{"compound": "HfVCo₂Si₂", "space_group": "Pmc2₁", "method": "SevenNet-0 (machine-learned potential)", "volume of the conventional unit cell (Z = 2) [Å³]": 159.6}
{"compound": "Sr11Ir4O24", "space_group": "I41/a", "method": "r2SCAN", "unit cell volume [Å³]": 2196, "number of atoms in the cell": 156, "volume per atom [Å³]": 14.08}
{"compound": "CdZn₅S₄Se₂", "space_group": "P3m1", "method": "LDA", "unit-cell volume (12 atoms) [Å³]": 247.0}
{"compound": "Cs₄CoO₄", "space_group": "I4̄2m", "method": "PBE", "unit-cell volume [Å³]": 593.1, "number of formula units Z": 2, "volume per atom [Å³]": 32.95}
{"compound": "Sn3SSe2", "space_group": "C2/m", "method": "r2SCAN", "volume of the unit cell [Å³]": 632.2, "number of formula units Z": 4}
{"compound": "ZrMg₅", "space_group": "P2/m", "method": "optB86b-vdW", "unit cell volume [Å³]": 132.3, "number of formula units Z": 1, "volume per atom [Å³]": 22.04}
{"compound": "Mn₃CoPd₂", "space_group": "P4/mmm", "method": "r2SCAN", "unit cell volume [Å³]": 83.76, "number of atoms in the cell": 6}
{"compound": "ZnCd₄S₂Se₃", "space_group": "R3m", "method": "MS-PBEl", "unit cell volume (hexagonal axes, 30 atoms) [Å³]": 803.9}
{"compound": "SiAs2O7", "space_group": "P63/m", "method": "HSE06", "unit cell volume [Å³]": 258.2, "number of atoms in the cell": 20}
{"compound": "ZnGe₂SnO₅", "space_group": "P3m1", "method": "optB88-vdW", "unit cell volume [Å³]": 134.1, "number of formula units Z": 1}
{"compound": "Mg₅CdO₆", "space_group": "C2/m", "method": "r2SCAN", "unit cell volume [Å³]": 240.0, "number of atoms in the cell": 24}
{"compound": "Mn2FeCo", "space_group": "Pmm2", "method": "MEAM (force field)", "unit cell volume [Å³]": 47.05, "number of atoms in the cell": 4}
{"compound": "MgPd2Ga", "space_group": "Fm-3m", "method": "LDA", "unit cell volume [Å³]": 228.4, "number of formula units Z": 4}
{"compound": "CaO", "method": "r2SCAN", "cell volume [Å³]": 110.2, "number of atoms in the cell": 8}
{"compound": "ScInGe", "space_group": "F-43m", "method": "r2SCAN", "volume of the unit cell [Å³]": 292.0, "number of atoms in the cell": 12}
{"compound": "BaPb₂Ta₂O₈", "space_group": "R3m", "method": "PBEsol", "unit cell volume (hexagonal axes, Z = 3) [Å³]": 650.1}
{"compound": "Li₂PbGeS₄", "space_group": "I4̄", "method": "PBEsol", "volume of the conventional unit cell [Å³]": 376.6, "number of formula units Z": 2, "volume per atom [Å³]": 23.53}
{"compound": "CoTe", "space_group": "R3m", "method": "r2SCAN", "unit cell volume (hexagonal axes) [Å³]": 344.9, "number of formula units Z": 9}
{"compound": "Zn₄SSe₂Te", "space_group": "R3m", "method": "HSE06", "unit cell volume (hexagonal axes, 24 atoms) [Å³]": 569.7}
{"compound": "FeCoSi", "space_group": "Pnma", "method": "r2SCAN", "volume of the unit cell (12 atoms) [Å³]": 132.4}
{"compound": "NaN₃", "space_group": "C2/m", "method": "PBEsol", "remark": "doubtful", "volume of the conventional unit cell [Å³]": 115.5, "number of atoms in the cell": 8}
{"compound": "GaSiAsSe", "space_group": "P3m1", "method": "r2SCAN+rVV10", "unit cell volume (Z = 1) [Å³]": 95.16}
{"compound": "Li₃BiO₄", "space_group": "Pmn2₁", "method": "RPBE", "unit cell volume [Å³]": 215.1, "number of formula units Z": 2, "volume per atom [Å³]": 13.44}
{"compound": "starovaite (KCu₅V₃O₁₃)", "method": "r2SCAN", "volume of the conventional unit cell (Z = 2) [Å³]": 525.8, "volume per atom [Å³]": 11.95}
{"compound": "NdSI", "space_group": "P4/nmm", "method": "r2SCAN+rVV10", "volume of the unit cell (Z = 2) [Å³]": 176.6}
{"compound": "Ag₃Au₃GaSb", "space_group": "R3m", "method": "PBEsol", "volume of the unit cell (hexagonal axes) [Å³]": 435.2, "number of atoms in the cell": 24, "volume per atom [Å³]": 18.13}
{"compound": "olivine-type Mg₂GeSe₄", "method": "rVV10", "cell volume V [Å³]": 695.0, "number of formula units Z": 4}
{"compound": "Rb₄RuO₄", "space_group": "C2/m", "method": "PBEsol", "cell volume (Z = 2) [Å³]": 375.2}
{"compound": "LaCuInGa₂", "space_group": "Imm2", "method": "r2SCAN", "unit-cell volume [Å³]": 206.7, "number of formula units Z": 2, "volume per atom [Å³]": 20.67}
{"compound": "SrMgPH", "space_group": "P6̄m2", "method": "HSE06", "remark": "doubtful: the cell's symmetry or starting geometry may have kept it from a lower structure", "volume of the unit cell [Å³]": 73.66, "number of formula units Z": 1, "volume per atom [Å³]": 18.42}
{"compound": "RhCuAl", "space_group": "Fmmm", "method": "SevenNet-l3i5 (machine-learned potential)", "remark": "doubtful", "conventional cell volume (Z = 8) [Å³]": 395.4, "volume per atom [Å³]": 16.47}
{"compound": "CaY3Au4", "space_group": "Im-3m", "method": "PBE", "unit cell volume [Å³]": 375.8, "number of atoms in the cell": 16, "volume per atom [Å³]": 23.49}